DFT results

Calculations on frankdicksonite (BaF2) (+3% uniaxial strain along [110], other dimensions held) with LDA (remark: doubtful) yield an orientationally averaged effective hole mass (harmonic average) of 3.325 m_0. With LDA, we obtain for 3C-GaP (+1.2% biaxial strain in the (001) plane) an orientationally averaged effective hole mass (harmonic average) of 0.187 m_0. In the lab, unstrained GaP (F-43m) shows a hole mass of 0.6 m_e (single value). Calculations on TiRuAl2 (F-43m) with r2SCAN+SOC yield an orientationally averaged effective hole mass (harmonic average) of 0.634 m_0. With PBE, we obtain for 3C-SiC (F-43m) (+1% biaxial strain in the (110) plane) an orientationally averaged effective hole mass (harmonic average) of 0.489 m_0, a total energy per atom referenced to zero strain of 2.993 meV per atom and a mean in-plane stress (negative in compression) of 5.281 GPa. As measured, unstrained SiC (3C, F-43m) has a hole mass of 0.45 m_e. With PBE, we obtain for alpha-Li2O an orientationally averaged effective hole mass (harmonic average) of 1.366 m_0. Calculations on KAs4O6I (P6/mmm) with r2SCAN yield an orientationally averaged effective hole mass (harmonic average) of 0.940 m_0. Calculations on YSc2GaN4 (I-4m2) with PBE yield an orientationally averaged effective hole mass (harmonic average) of 0.303 m_0. Calculations on zinc blende CdTe (F-43m) (at 3 GPa) with r2SCAN yield an orientationally averaged effective hole mass (harmonic average) of 0.214 m_0. Experimentally, CdTe (zincblende, F-43m) at ambient pressure has a hole mass of 0.75 m_e. With WC, we obtain for cubic K3Bi (on the lattice of K3Sb) (remark: doubtful) an orientationally averaged effective hole mass (harmonic average) of 0.249 m_0. Calculations on In2GaAlN4 (P3m1) (+0.5% biaxial strain in the (0001) plane) with PBEsol yield an orientationally averaged effective hole mass (harmonic average) of 0.276 m_0, a total energy per atom referenced to zero strain of 0.549 meV per atom and a mean in-plane stress (negative in compression) of 1.473 GPa. Calculations on Sc3AlN4 (I4/mmm) with PBEsol (remark: doubtful: the gap is so narrow that the bands may be inverted) yield an orientationally averaged effective hole mass (harmonic average) of 0.310 m_0. Calculations on Ca2ZnN2 (I4/mmm) with PBE yield an orientationally averaged effective hole mass (harmonic average) of 0.787 m_0. Calculations on Al3BAs4 (R3m) with LDA yield an orientationally averaged effective hole mass (harmonic average) of 0.192 m_0. Calculations on cubic perovskite CsCaBr3 (Pm-3m) with PBEsol (remark: doubtful) yield an orientationally averaged effective hole mass (harmonic average) of 1.275 m_0. Calculations on Al2PAs (R3m) with r2SCAN yield an orientationally averaged effective hole mass (harmonic average) of 0.306 m_0. Calculations on cubic InP (F-43m) (-3% uniaxial strain along [001]) with PBE yield an orientationally averaged effective hole mass (harmonic average) of 0.084 m_0, a total energy per atom referenced to zero strain of 4.007 meV per atom and a σ (uniaxial, tension positive) of -1.549 GPa. When unstrained InP (sphalerite, F-43m) is measured, the hole mass is 0.4 m_e.